DFT results

Calculations on BiMoS3 (Pma2) with r2SCAN+rVV10 yield a net magnetic moment of 0.00 μB per formula unit.